First-principles data

According to r²SCAN+rVV10, tetragonal AlZnBaNaSe₄ (P4/nbm) has a unit cell volume of 385.8 Å³, a number of formula units Z of 2 and a volume per atom of 24.11 Å³. At the r²SCAN+U level, FeCrCl4 (P-1) shows a unit cell volume of 141.0 Å³ and a number of atoms in the cell of 6. According to r²SCAN+D3(BJ)-ATM, hexagonal TiZr₂N (P6₃/mmc) has a unit cell volume (8 atoms) of 133.1 Å³. According to PET-OMat-S (machine-learned potential), rhombohedral HoNaO₂ (R3̄m) has a unit cell volume (hexagonal axes, 12 atoms) of 168.1 Å³. According to SevenNet-0 (machine-learned potential), Sc4RuNi2Zn (R-3m) has a unit cell volume (hexagonal axes) of 405.4 Å³, a number of atoms in the cell of 24 and a volume per atom of 16.89 Å³. According to PBE, monoclinic Cu₂AuAsSeS₃ (Cm) has a unit cell volume of 335.5 Å³ and a number of atoms in the cell of 16. At the PET-OMat-S (machine-learned potential) level, tetragonal Cu₂USi₂ (P4/nmm) shows a unit cell volume of 157.6 Å³, a number of formula units Z of 2 and a volume per atom of 15.76 Å³. According to r2SCAN, monoclinic Sc₂YLaGe₂O₁₀ (C2) has a unit cell volume (32 atoms) of 418.5 Å³.